Calculated properties

Al$_4$LaSi$_3$ (No. 187) was studied in r2SCAN meta-GGA, where its net moment per formula unit equals 0.00 μB.
Within r2SCAN+U, CoSbF$_6$ (No. 148) is found to have a net moment per formula unit of 2.11 μB.
ScRhAu2 (P4/mmm) was studied in r2SCAN meta-GGA, where its net moment per formula unit equals 0.00 μB.
Within vdW-DF-cx, zavaritskite (bismuth oxyfluoride) is found to have a net moment per formula unit of 0.00 μB.